Simulation summary

[r²SCAN] LaYCu4 [Immm]: modulus of rigidity = 19.2 GPa, Young's modulus E = 53.3 GPa, Poisson's ratio = 0.39, crystal density = 6.88 g/cm^3, incompressibility K = 76.6 GPa, universal anisotropy index A^U = 0.32
[r²SCAN] Ba2PbSi2O6(SO4) [Pnma, No. 62]: modulus of rigidity = 32 GPa, Young's modulus E = 82 GPa
[r2SCAN+U] MnAs2O7 [P21]: modulus of rigidity = 34.1 GPa, Young's modulus E = 87.2 GPa, Poisson's ratio = 0.28, crystal density = 4.00 g/cm^3, incompressibility K = 58.2 GPa, universal anisotropy index A^U = 2.4
[r²SCAN] La2Hf2O5S2 [I4/mmm]: modulus of rigidity = 57 GPa, Young's modulus E = 150 GPa
[r²SCAN] Sr2MgIn8 [P4/mmm, No. 123]: modulus of rigidity = 19.4 GPa, Young's modulus E = 49.6 GPa, Poisson's ratio = 0.28, crystal density = 6.07 g/cm^3, incompressibility K = 37.1 GPa, universal anisotropy index A^U = 0.56
[r²SCAN] Fe3Ni2Pt2 [C2/m, No. 12]: modulus of rigidity = 64.7 GPa, Young's modulus E = 176 GPa, Poisson's ratio = 0.36, crystal density = 12.6 g/cm^3, incompressibility K = 206 GPa, universal anisotropy index A^U = 1.9
[r2SCAN+rVV10] VF5 [P212121, No. 19]: modulus of rigidity = 11.3 GPa, Young's modulus E = 27.2 GPa, Poisson's ratio = 0.21, crystal density = 3.24 g/cm^3, incompressibility K = 15.4 GPa, universal anisotropy index A^U = 0.10
[r2SCAN+rVV10] RbCdI3·H2O [Cc]: modulus of rigidity = 4.7 GPa, Young's modulus E = 12.6 GPa, Poisson's ratio = 0.34, crystal density = 4.21 g/cm^3, incompressibility K = 12.7 GPa, universal anisotropy index A^U = 0.76; vs experiment: density = 3.9 g/cm³ (single crystal, measured density)
[r2SCAN+U] CaV5O7 [P21/m, No. 11]: modulus of rigidity = 83.2 GPa, Young's modulus E = 216 GPa, Poisson's ratio = 0.30, crystal density = 4.99 g/cm^3, incompressibility K = 180 GPa, universal anisotropy index A^U = 0.26
[r2SCAN+rVV10] RbPrSe2 [R-3m, No. 166]: modulus of rigidity = 23.1 GPa, Young's modulus E = 57.7 GPa, Poisson's ratio = 0.25, crystal density = 4.87 g/cm^3, incompressibility K = 37.8 GPa, universal anisotropy index A^U = 0.74
[r²SCAN] Nb3S5 [P1, No. 1]: modulus of rigidity = 62.1 GPa, Young's modulus E = 151 GPa, Poisson's ratio = 0.22, crystal density = 4.95 g/cm^3, incompressibility K = 85.8 GPa, universal anisotropy index A^U = 0.30
[r²SCAN] HgVTeO6 [C2/c, No. 15]: modulus of rigidity = 36.6 GPa, Young's modulus E = 92.4 GPa, Poisson's ratio = 0.26, crystal density = 6.60 g/cm^3, incompressibility K = 48.4 GPa, universal anisotropy index A^U = 2.3
[r²SCAN] LaNi2Zn10 [Fmmm, No. 69]: modulus of rigidity = 42.0 GPa, Young's modulus E = 110 GPa, Poisson's ratio = 0.31, crystal density = 7.72 g/cm^3, incompressibility K = 96.6 GPa, universal anisotropy index A^U = 0.79
[r²SCAN] Ti4AlSnC2 [P-6m2]: modulus of rigidity = 113 GPa, Young's modulus E = 270 GPa, Poisson's ratio = 0.19, crystal density = 5.22 g/cm^3, incompressibility K = 147 GPa, universal anisotropy index A^U = 0.00
[r²SCAN] Gd4TiO4Se4 [C2/m, No. 12]: modulus of rigidity = 42 GPa, Young's modulus E = 108 GPa
[r2SCAN+U] CuMgCoO4 [Imma, No. 74]: modulus of rigidity = 74.8 GPa, Young's modulus E = 199 GPa, Poisson's ratio = 0.33, crystal density = 5.10 g/cm^3, incompressibility K = 192 GPa, universal anisotropy index A^U = 0.90